When Sb (amorphous) is measured, the band gap is 0.1 eV.
Q: What does HSE06+D3(BJ) give for orthorhombic Sb (elemental antimony) [Imma, No. 74]?
A: The calculated band gap E_g is 0.0 eV.

Q: What does PBEsol give for cubic MgHfIrAl intermetallic [F-43m, No. 216]?
A: The calculated band gap E_g is 1.0 eV.

Task: estimate the HSE06 result for rhombohedral Zr2V3Mn intermetallic [R-3m, No. 166].
Answer: calculated band gap E_g 0.0 eV

Q: What does WC give for orthorhombic Sc2ZrPd2Pt intermetallic [Immm, No. 71]?
A: The calculated band gap E_g is 0.0 eV.

Q: What does r2SCAN+rVV10 give for TiNi6Pb [P4/mmm]?
A: The calculated band gap E_g is 0.0 eV.

Q: What does r²SCAN give for tetragonal rubidium sodium osmium oxide RbNaOsO4 [I-4, No. 82]?
A: The calculated band gap E_g is 1.5 eV.

Q: What does HSE06 give for monoclinic copper magnesium vanadium oxide Cu2Mg5V2O12 [C2/m, No. 12]?
A: The calculated band gap E_g is 2.4 eV.

Q: What does r²SCAN give for orthorhombic strontium rhodium germanide Sr3RhGe3 [Cmcm, No. 63]?
A: The calculated band gap E_g is 0.0 eV.

Q: What does HISS give for tetragonal beryllium copper aluminum telluride Be2CuAlTe4 [I-42m, No. 121] (3 GPa)?
A: The calculated band gap E_g is 2.6 eV.

Q: What does HSE06 give for ScAsS [Pnma]?
A: The calculated band gap E_g is 0.5 eV.

Task: estimate the HSE06 result for rhombohedral Ca3As2 (tricalcium diarsenide) [R-3c, No. 167].
Answer: calculated band gap E_g 1.9 eV

Task: estimate the HSE06 result for Ba2InUS6 [P21/c].
Answer: calculated band gap E_g 2.2 eV

Q: What does G0W0 with spin-orbit coupling give for triclinic In2SiS3 [P-1, No. 2]?
A: The calculated band gap E_g is 2.4 eV.

Task: estimate the TM result for RuRhPtAl3 [Amm2] (+1.5% biaxial strain in the (001) plane).
Answer: calculated band gap E_g 0.0 eV

Q: What does HSE06 give for orthorhombic strontium bismuth antimonide Sr5Bi2Sb2 [Cmce, No. 64]?
A: The calculated band gap E_g is 0.3 eV.

Task: estimate the rVV10 result for tetragonal LaRhNiGa2 intermetallic [I-4m2, No. 119] (in the SrRhNiGa2 lattice).
Answer: calculated band gap E_g 0.0 eV

Task: estimate the HSE06 result for triclinic barium magnesium hydride Ba2Mg7H18 [P-1, No. 2].
Answer: calculated band gap E_g 4.9 eV

Task: estimate the optB86b-vdW result for orthorhombic Zr2Ga3 intermetallic [Cmcm, No. 63].
Answer: calculated band gap E_g 0.0 eV

When unstrained CeCo3B2 (P6/mmm) is measured, the band gap is 0 eV (a metal, no gap).
Q: What does PBEsol give for hexagonal cerium cobalt boride CeCo3B2 [P6/mmm, No. 191] ((0001) in-plane biaxial strain of +2%)?
A: The calculated band gap E_g is 0.0 eV.

Task: estimate the HISS+SOC result for monoclinic strontium silver tantalum sulfide SrAgTaS4(100) surface [P2_1/m, No. 11] (11.8 Å thick film).
Answer: calculated band gap E_g 3.0 eV

Q: What does HSE06 give for Na2PuO4 [Pbam]?
A: The calculated band gap E_g is 2.5 eV.

Task: estimate the HSE06 result for monoclinic silver zinc chloride AgZnCl3 [C2/c, No. 15].
Answer: calculated band gap E_g 3.8 eV

Task: estimate the HSE06 result for monoclinic tin technetium bromide SnTcBr6 [C2/m, No. 12].
Answer: calculated band gap E_g 1.3 eV

Task: estimate the PBEsol+DMFT result for cubic Fe2MnPt intermetallic [Fm-3m, No. 225].
Answer: calculated band gap E_g 0.0 eV